First-principles data

In4NP2As (space group R3m) was studied in GFN1-xTB (tight binding), where its cell volume (hexagonal axes) equals 586.9 Å³ and its number of formula units Z equals 3.
Within HSE06, Rh<sub>2</sub>NiCu<sub>4</sub> (space group I4/mmm, tetragonal) (remark: doubtful: the cell isn't fully relaxed) is found to have a cell volume of 197.0 Å³ and a number of atoms in the cell of 14.
Within r2SCAN, Ir3ErB2 (space group P6/mmm, hexagonal) is found to have a cell volume of 79.44 Å³ and a number of atoms in the cell of 6.
salesite Cu(IO<sub>3</sub>)(OH) was studied in r2SCAN, where its cell volume (Z = 4) equals 350.0 Å³.
Within PBEsol, Pb<sub>2</sub>CaSnTe<sub>4</sub> (space group P2/m, monoclinic) is found to have a cell volume (Z = 1) of 259.7 Å³.
PrEuTiO<sub>4</sub> (space group Pccn, orthorhombic) was studied in r2SCAN+U, where its cell volume equals 774.5 Å³ and its number of atoms in the cell equals 56.
Within PBEsol, LuGeNO<sub>2</sub> (space group Imma, orthorhombic) is found to have a cell volume of 210.5 Å³ and a number of formula units Z of 4.
Fe<sub>2</sub>Co<sub>2</sub>Al<sub>7</sub> (space group C2/m, monoclinic) was studied in r2SCAN, where its cell volume equals 291.1 Å³ and its number of atoms in the cell equals 22.